Within r2SCAN, VO2 (I4_1/amd) is found to have a net spin moment of 0.3 μ_B/atom. YAl (Pbcm) was studied in r2SCAN, where its occupation n_4d per Y atom equals 2.1, its barycentre of the filled part of the Y 4d band referenced to the Fermi energy equals -1.60 eV, its occupation n_3p per Al atom equals 2.4 and its barycentre of the filled part of the Al 3p band referenced to the Fermi energy equals -2.27 eV. Mn2FeV3(PO4)6 (P1) was studied in r2SCAN+U, where its E_above_hull equals 0.0 meV atom⁻¹ and its theoretical density equals 3.37 g/cm3. Within r2SCAN+U, LiGaVO4 (C2/m) is found to have an E_above_hull of 74 meV atom⁻¹ and a theoretical density of 4.49 g/cm3. Within r2SCAN+U, UAm3O7 (Cmcm) is found to have a magnetization of 1.33 T. HfSe5 (Cmcm) was studied in r2SCAN+D4, where its net spin moment equals 0.0 μ_B/atom. Sc4AuC2Bi (P-6m2) was studied in r2SCAN, where its barycentre of the filled part of the Bi 6s band referenced to the Fermi energy equals -11.43 eV, its occupation n_6p per Bi atom equals 3.6 and its barycentre of the filled part of the Bi 6p band referenced to the Fermi energy equals -3.19 eV. Within r2SCAN with HSE06 band edges, N on S's site in IrSiS (P21/c) (in the growth that favours it most) is found to have a formation energy E_f of the defect with charge 0 for a Fermi level at the top of the valence band of 4.21 eV and a formation energy E_f of the defect with charge -1 for a Fermi level at the top of the valence band of 4.43 eV. C10H18N2O3 (P21) was studied in r2SCAN+rVV10 shifted to the HSE06 gap, where its threshold energy for direct absorption of 1 per micrometer equals 6.47 eV, its calculated absorption threshold measured from the band-gap energy equals 0.01 eV, its threshold energy for direct absorption of 10 per micrometer equals 6.58 eV, its optical absorption coefficient for vertical transitions at a wavelength of 589 nm equals 0.00 per μm and its ideal PCE at 0.5 μm absorber thickness (direct transitions only) equals 0.0 %. HgNp(SO4)2 (P-3m1) was studied in r2SCAN+rVV10, where its DOS effective mass m_d* of the conduction band equals 9.6 m₀, its effective density of states in the conduction band at 300 K equals 7.4e+20 per cm³, its energy distance to the next-lowest conduction band with the same spin orientation equals 0.04 eV, its effective mass of holes equals 4.5 m₀, its hole density-of-states effective mass equals 6.0 m₀ and its effective valence band density of states (300 K) equals 3.6e+20 per cm³. ZrW2MoN2 (P4mm) was studied in PBEsol, where its formation energy equals -0.2 eV per atom. Negative charge carriers (e⁻) in α-MoO3 was studied in r2SCAN + spin-orbit coupling, where its S at carrier concentration 1e+18 cm⁻³ and T = 900 K equals -738 μV/K, its S at carrier concentration 1e+19 cm⁻³ and T = 900 K equals -539 μV/K, its S at carrier concentration 1e+20 cm⁻³ and T = 900 K equals -342 μV/K and its S at carrier concentration 1e+21 cm⁻³ and T = 900 K equals -155 μV/K. Within HSE06 + spin-orbit coupling, electrons in Ruddlesden–Popper Cs2SnI2Cl2 (I4/mmm) is found to have a (PF/τ)_max (600 K, abs(S) ≥ 100 μV/K) of 12 ×10¹⁰ W/(m K² s) and a (PF/τ)_max (900 K, abs(S) ≥ 100 μV/K) of 30 ×10¹⁰ W/(m K² s). Within r2SCAN, Y3Rh9Sn3P2 (P-62m) is found to have a D(E_F) of 0.40 per eV per atom. Within r2SCAN+rVV10, RbYCu2Sb2 (P-3m1) is found to have a formation energy of -0.7 eV per atom. S incorporated on the P sublattice in Ca3Ge2P4 (P2_1/c) (site 4e at 0.0 0.56 0.75) was studied in DD-RSH-CAM (remark: further charges may be stable), where its transition level (+/-) above E_v equals 1.39 eV and its transition level (+/-) below E_c equals 0.08 eV. Li2GaBS4 (I-4) was studied in PET-OMat-S (machine-learned potential), where its average volume per atom equals 18 Å³ per atom. Within HSE06, an Al monovacancy in wurtzite AlN (P6_3mc) (remark: v_Al can rearrange into a lower defect; another spin is within 0.1 eV) is found to have a total magnetization for charge state q = +1 of 0 μ_B. C4H3KN2O2S (P2/c) was studied in r2SCAN+rVV10, where its elastic constant C44 equals 10.1 GPa, its elastic constant C55 equals 13.6 GPa, its elastic constant C66 equals 8.6 GPa, its elastic constant C15 equals -6.2 GPa, its elastic constant C25 equals 3.5 GPa and its elastic constant C35 equals -5.7 GPa. Within r2SCAN+rVV10, Mg2In2Se5 (P-3m1) (at 300 K) is found to have a lattice thermal conductivity along the a axis within a single 100 nm grain of 3.5 W/m-K, a b-axis lattice thermal conductivity of a single 100 nm grain of 3.5 W/m-K and a κ_L ∥ c (within one 100 nm grain) of 0.56 W/m-K. Within HSE06, Ge4Sn2S4TeSe (Cm) is found to have an alloy formation enthalpy from the P3m1 parent compounds Ge2SnS2Se and Ge2SnS2Te of 0.892 meV atom⁻¹. Within r2SCAN, interstitial Cu in Ti8ON3 (C2/m) (remark: with the framework broken) is found to have a Cu binding energy (one added atom) of -2.12 eV. Within r2SCAN, amorphous Ba0.7Zr0.3O1.3 on Si (remark: a learned potential made the glass; this method failed its lab check) is found to have an insulator mass density ρ of 5.016 g/cm3 and a high-frequency dielectric constant of the insulator of 3.474. The Au self-interstitial in Au3NbTe4 (P-43m) was studied in r2SCAN+rVV10 with HSE06 band edges (remark: further charges may be stable), where its donor level (+/0) above E_v equals 0.89 eV and its donor level (+/0) below E_c equals 0.69 eV.